First-principles data

β-Ga2O3 (at the r²SCAN equilibrium geometry) was studied in G0W0 and the Bethe-Salpeter equation, for the lowest exciton, which may be dark or indirect (remark: estimated for the indirect exciton, with the direct one at 4.70 eV), where its computed E_g (optical) equals 4.60 eV. As measured, it has a band gap of 4.8 eV.

Within G0W0 and the Bethe-Salpeter equation, for the lowest exciton, which may be dark or indirect, Na3MoO4Cl in P4/nmm (on the r2SCAN structure) is found to have a computed E_g (optical) of 4.58 eV.